compound; space group; theory; result
FeCo2Ni2; I4mm; EAM (force field); "unit cell volume (10 atoms) 111.3 Å³; volume per atom 11.13 Å³"
ScCoGe; P4/nmm; r2SCAN; "unit cell volume (Z = 2) 95.70 Å³; volume per atom 15.95 Å³"
Au2 K2 Te4 Zr1; C222, #21; HSE06; "cell volume V 592.3 Å³; number of formula units Z 2"
Dy1 Na1 O6 Ti2; Imm2, #44; r2SCAN+U; conventional cell volume (20 atoms) 220.8 Å³
Ti3Fe2Zn; P4/mmm; rMS-RPBEl; "cell volume 81.92 Å³; number of formula units Z 1"
Ni3 Zn22; C2/m, #12; r2SCAN; "unit cell volume (50 atoms) 680.0 Å³; volume per atom 13.60 Å³"
C2 N1 O1 Zr4; Cmmm, #65; SevenNet-l3i5 (machine-learned potential); unit cell volume (Z = 2) 203.3 Å³
H1 Se1 Tl1; Pm, #6; r2SCAN+rVV10; "cell volume 69.58 Å³; number of formula units Z 1"